Mn3Cl5 [P-3m1] by r2SCAN+U+rVV10 → cell volume 361.8 Å³, number of atoms in the cell 16